| Formula | Space group | Theory | Volume of the unit cell [Å³] | Number of atoms in the cell | Volume per atom [Å³] |
|---|---|---|---|---|---|
| CsRbOsO4 | I-4 | HSE | 389.2 | 14 | 27.80 |